Task: estimate the r²SCAN+rVV10 result for Hf₀.₇₄Ti₀.₂₆O₂ glass (remark: a learned potential made the glass).
Answer: Cahill-Pohl minimum thermal conductivity at 300 K 0.96 W/(m·K), high-temperature amorphous limit of thermal conductivity (Cahill–Pohl) 1.1 W/(m·K), longitudinal acoustic velocity 4.96 km/s and shear wave velocity 2.56 km/s

Q: What does r²SCAN+rVV10 give for amorphous Zn72Ge28 oxide (remark: a learned potential made the glass)?
A: The Cahill-Pohl minimum thermal conductivity at 300 K is 0.91 W/(m·K), the high-temperature amorphous limit of thermal conductivity (Cahill–Pohl) is 1.0 W/(m·K), the longitudinal acoustic velocity is 4.92 km/s and the shear wave velocity is 2.42 km/s.

Q: What does r²SCAN+rVV10 give for Ge₃₁Sb₂₂Se₄₇ glass (remark: a learned potential made the glass; its conductivities tend to be high)?
A: The Cahill-Pohl minimum thermal conductivity at 300 K is 0.32 W/(m·K), the high-temperature amorphous limit of thermal conductivity (Cahill–Pohl) is 0.33 W/(m·K), the longitudinal acoustic velocity is 2.61 km/s and the shear wave velocity is 1.43 km/s.

Q: What does r²SCAN+rVV10 give for Ge₂₆Se₃₈Te₃₆ glass (remark: a learned potential made the glass; its conductivities tend to be high)?
A: The Cahill-Pohl minimum thermal conductivity at 300 K is 0.24 W/(m·K), the high-temperature amorphous limit of thermal conductivity (Cahill–Pohl) is 0.25 W/(m·K), the longitudinal acoustic velocity is 2.18 km/s and the shear wave velocity is 1.20 km/s.

Q: What does r²SCAN+rVV10 give for Al₀.₄₉Zr₀.₂K₀.₁₇B₀.₁₄O₁.₄₃ glass (remark: a learned potential made the glass)?
A: The Cahill-Pohl minimum thermal conductivity at 300 K is 1.0 W/(m·K), the high-temperature amorphous limit of thermal conductivity (Cahill–Pohl) is 1.2 W/(m·K), the longitudinal acoustic velocity is 5.81 km/s and the shear wave velocity is 3.11 km/s.

Task: estimate the r²SCAN+rVV10 result for Al₀.₈₄Zr₀.₁₆O₁.₅₈ glass (remark: a learned potential made the glass).
Answer: Cahill-Pohl minimum thermal conductivity at 300 K 1.4 W/(m·K), high-temperature amorphous limit of thermal conductivity (Cahill–Pohl) 1.8 W/(m·K), longitudinal acoustic velocity 7.62 km/s and shear wave velocity 4.11 km/s

Q: What does r²SCAN+rVV10 give for Si₀.₆₅Al₀.₂₁Zr₀.₁₄OxNy glass (N/(N+O) = 0.51) (remark: a learned potential made the glass)?
A: The Cahill-Pohl minimum thermal conductivity at 300 K is 1.4 W/(m·K), the high-temperature amorphous limit of thermal conductivity (Cahill–Pohl) is 1.8 W/(m·K), the longitudinal acoustic velocity is 8.03 km/s and the shear wave velocity is 4.48 km/s.

Task: estimate the r²SCAN+rVV10 result for amorphous As12Te50Se38 (remark: a learned potential made the glass; its conductivities tend to be high).
Answer: Cahill-Pohl minimum thermal conductivity at 300 K 0.23 W/(m·K), high-temperature amorphous limit of thermal conductivity (Cahill–Pohl) 0.24 W/(m·K), longitudinal acoustic velocity 2.13 km/s and shear wave velocity 1.11 km/s

Task: estimate the r²SCAN+rVV10 result for Zr₀.₅La₀.₃Hf₀.₂O₁.₈₅ glass (remark: a learned potential made the glass).
Answer: Cahill-Pohl minimum thermal conductivity at 300 K 0.89 W/(m·K), high-temperature amorphous limit of thermal conductivity (Cahill–Pohl) 1.0 W/(m·K), longitudinal acoustic velocity 5.08 km/s and shear wave velocity 2.57 km/s

Task: estimate the r²SCAN+rVV10 result for amorphous Nb78Si15Ti7 oxide (remark: a learned potential made the glass; the cells have voids).
Answer: Cahill-Pohl minimum thermal conductivity at 300 K 0.78 W/(m·K), high-temperature amorphous limit of thermal conductivity (Cahill–Pohl) 0.84 W/(m·K), longitudinal acoustic velocity 4.37 km/s and shear wave velocity 2.53 km/s

Task: estimate the r²SCAN+rVV10 result for Hf₀.₅₁Al₀.₄₉OxNy glass (N/(N+O) = 0.14) (remark: a learned potential made the glass).
Answer: Cahill-Pohl minimum thermal conductivity at 300 K 1.1 W/(m·K), high-temperature amorphous limit of thermal conductivity (Cahill–Pohl) 1.3 W/(m·K), longitudinal acoustic velocity 5.72 km/s and shear wave velocity 3.04 km/s

Task: estimate the r²SCAN+rVV10 result for As₁₄Ge₂₅Se₂₈Te₃₃ glass (remark: a learned potential made the glass; its conductivities tend to be high).
Answer: Cahill-Pohl minimum thermal conductivity at 300 K 0.25 W/(m·K), high-temperature amorphous limit of thermal conductivity (Cahill–Pohl) 0.25 W/(m·K), longitudinal acoustic velocity 2.19 km/s and shear wave velocity 1.18 km/s

Task: estimate the r²SCAN+rVV10 result for Si₀.₈₉Zr₀.₁₁OxNy glass (N/(N+O) = 0.76) (remark: a learned potential made the glass).
Answer: Cahill-Pohl minimum thermal conductivity at 300 K 1.5 W/(m·K), high-temperature amorphous limit of thermal conductivity (Cahill–Pohl) 2.0 W/(m·K), longitudinal acoustic velocity 8.67 km/s and shear wave velocity 4.88 km/s

Task: estimate the r²SCAN+rVV10 result for amorphous Si62Mg17Ba11Al10 oxynitride with 20% N (remark: a learned potential made the glass).
Answer: Cahill-Pohl minimum thermal conductivity at 300 K 1.1 W/(m·K), high-temperature amorphous limit of thermal conductivity (Cahill–Pohl) 1.3 W/(m·K), longitudinal acoustic velocity 6.00 km/s and shear wave velocity 3.40 km/s

Q: What does r²SCAN+rVV10 give for Si₀.₅₄B₀.₃₄C₀.₁₂ glass (ρ = 2.315 g/cm³) (remark: a learned potential made the glass)?
A: The Cahill-Pohl minimum thermal conductivity at 300 K is 1.3 W/(m·K), the high-temperature amorphous limit of thermal conductivity (Cahill–Pohl) is 1.8 W/(m·K), the longitudinal acoustic velocity is 8.55 km/s and the shear wave velocity is 5.10 km/s.

Q: What does r²SCAN+rVV10 give for amorphous Si87P13 oxide (remark: a learned potential made the glass; the cells have voids)?
A: The Cahill-Pohl minimum thermal conductivity at 300 K is 0.99 W/(m·K), the high-temperature amorphous limit of thermal conductivity (Cahill–Pohl) is 1.1 W/(m·K), the longitudinal acoustic velocity is 5.55 km/s and the shear wave velocity is 3.38 km/s.

Task: estimate the r²SCAN+rVV10 result for O₀.₆In₀.₄ glass (remark: a learned potential made the glass).
Answer: Cahill-Pohl minimum thermal conductivity at 300 K 0.88 W/(m·K), high-temperature amorphous limit of thermal conductivity (Cahill–Pohl) 0.98 W/(m·K), longitudinal acoustic velocity 5.03 km/s and shear wave velocity 2.45 km/s

Task: estimate the r²SCAN+rVV10 result for Al₀.₇₄Si₀.₁₈Ba₀.₀₈OxNy glass (N/(N+O) = 0.34) (remark: a learned potential made the glass).
Answer: Cahill-Pohl minimum thermal conductivity at 300 K 1.3 W/(m·K), high-temperature amorphous limit of thermal conductivity (Cahill–Pohl) 1.6 W/(m·K), longitudinal acoustic velocity 7.39 km/s and shear wave velocity 4.10 km/s

Task: estimate the r²SCAN+rVV10 result for Ge₂₅Se₃₈Te₃₇ glass (remark: a learned potential made the glass; its conductivities tend to be high).
Answer: Cahill-Pohl minimum thermal conductivity at 300 K 0.24 W/(m·K), high-temperature amorphous limit of thermal conductivity (Cahill–Pohl) 0.24 W/(m·K), longitudinal acoustic velocity 2.10 km/s and shear wave velocity 1.16 km/s

Task: estimate the r²SCAN+rVV10 result for Al₀.₅₃Ge₀.₃₆Sr₀.₁₁O₁.₆₂₅ glass (remark: a learned potential made the glass).
Answer: Cahill-Pohl minimum thermal conductivity at 300 K 1.1 W/(m·K), high-temperature amorphous limit of thermal conductivity (Cahill–Pohl) 1.2 W/(m·K), longitudinal acoustic velocity 5.67 km/s and shear wave velocity 3.16 km/s

Q: What does r²SCAN+rVV10 give for Ti₀.₆Zr₀.₂₈Mg₀.₁₂O₁.₈₈ glass (remark: a learned potential made the glass)?
A: The Cahill-Pohl minimum thermal conductivity at 300 K is 1.2 W/(m·K), the high-temperature amorphous limit of thermal conductivity (Cahill–Pohl) is 1.4 W/(m·K), the longitudinal acoustic velocity is 6.44 km/s and the shear wave velocity is 3.38 km/s.

Q: What does r²SCAN+rVV10 give for Ta₀.₆Al₀.₂₄Ge₀.₁₆O₂.₁₈ glass (remark: a learned potential made the glass)?
A: The Cahill-Pohl minimum thermal conductivity at 300 K is 0.84 W/(m·K), the high-temperature amorphous limit of thermal conductivity (Cahill–Pohl) is 0.92 W/(m·K), the longitudinal acoustic velocity is 4.43 km/s and the shear wave velocity is 2.44 km/s.

Q: What does r²SCAN+rVV10 give for amorphous Ta44Al36Hf13Si7 oxide (remark: a learned potential made the glass)?
A: The Cahill-Pohl minimum thermal conductivity at 300 K is 0.88 W/(m·K), the high-temperature amorphous limit of thermal conductivity (Cahill–Pohl) is 0.97 W/(m·K), the longitudinal acoustic velocity is 4.64 km/s and the shear wave velocity is 2.54 km/s.

Task: estimate the r²SCAN+rVV10 result for As₂₉Se₃₃Si₃₈ glass (remark: a learned potential made the glass; its conductivities tend to be high).
Answer: Cahill-Pohl minimum thermal conductivity at 300 K 0.40 W/(m·K), high-temperature amorphous limit of thermal conductivity (Cahill–Pohl) 0.41 W/(m·K), longitudinal acoustic velocity 3.11 km/s and shear wave velocity 1.80 km/s

Q: What does r²SCAN+rVV10 give for amorphous Zr50Hf30La20 oxide (remark: a learned potential made the glass)?
A: The Cahill-Pohl minimum thermal conductivity at 300 K is 0.90 W/(m·K), the high-temperature amorphous limit of thermal conductivity (Cahill–Pohl) is 1.0 W/(m·K), the longitudinal acoustic velocity is 5.10 km/s and the shear wave velocity is 2.50 km/s.

Task: estimate the r²SCAN+rVV10 result for Si₀.₄₈B₀.₂₉H₀.₂₃ glass (ρ = 2.258 g/cm³) (remark: a learned potential made the glass).
Answer: Cahill-Pohl minimum thermal conductivity at 300 K 1.4 W/(m·K), high-temperature amorphous limit of thermal conductivity (Cahill–Pohl) 1.8 W/(m·K), longitudinal acoustic velocity 8.16 km/s and shear wave velocity 4.55 km/s

Task: estimate the r²SCAN+rVV10 result for Al₀.₇₉Hf₀.₂₁OxNy glass (N/(N+O) = 0.46) (remark: a learned potential made the glass).
Answer: Cahill-Pohl minimum thermal conductivity at 300 K 1.3 W/(m·K), high-temperature amorphous limit of thermal conductivity (Cahill–Pohl) 1.6 W/(m·K), longitudinal acoustic velocity 6.87 km/s and shear wave velocity 3.82 km/s

Q: What does r²SCAN+rVV10 give for Si₀.₄₂Al₀.₂₃Mg₀.₂₃Sr₀.₁₂OxNy glass (N/(N+O) = 0.44) (remark: a learned potential made the glass)?
A: The Cahill-Pohl minimum thermal conductivity at 300 K is 1.3 W/(m·K), the high-temperature amorphous limit of thermal conductivity (Cahill–Pohl) is 1.6 W/(m·K), the longitudinal acoustic velocity is 7.23 km/s and the shear wave velocity is 4.02 km/s.

Q: What does r²SCAN+rVV10 give for Ge₂₄Se₅₄Te₂₂ glass (remark: a learned potential made the glass; its conductivities tend to be high)?
A: The Cahill-Pohl minimum thermal conductivity at 300 K is 0.24 W/(m·K), the high-temperature amorphous limit of thermal conductivity (Cahill–Pohl) is 0.24 W/(m·K), the longitudinal acoustic velocity is 2.12 km/s and the shear wave velocity is 1.15 km/s.

Q: What does r²SCAN+rVV10 give for Si₀.₅₄B₀.₂₃Ca₀.₁₈Al₀.₀₅O₁.₆₈ glass (remark: a learned potential made the glass)?
A: The Cahill-Pohl minimum thermal conductivity at 300 K is 1.0 W/(m·K), the high-temperature amorphous limit of thermal conductivity (Cahill–Pohl) is 1.2 W/(m·K), the longitudinal acoustic velocity is 5.77 km/s and the shear wave velocity is 3.20 km/s.

Q: What does r²SCAN+rVV10 give for Sb₄₇Te₅₃ glass (remark: a learned potential made the glass; its conductivities tend to be high)?
A: The Cahill-Pohl minimum thermal conductivity at 300 K is 0.23 W/(m·K), the high-temperature amorphous limit of thermal conductivity (Cahill–Pohl) is 0.23 W/(m·K), the longitudinal acoustic velocity is 2.18 km/s and the shear wave velocity is 1.15 km/s.

Task: estimate the r²SCAN+rVV10 result for Sn₀.₈Ge₀.₁₄Zn₀.₀₆O₁.₉₄ glass (remark: a learned potential made the glass).
Answer: Cahill-Pohl minimum thermal conductivity at 300 K 0.95 W/(m·K), high-temperature amorphous limit of thermal conductivity (Cahill–Pohl) 1.1 W/(m·K), longitudinal acoustic velocity 5.17 km/s and shear wave velocity 2.68 km/s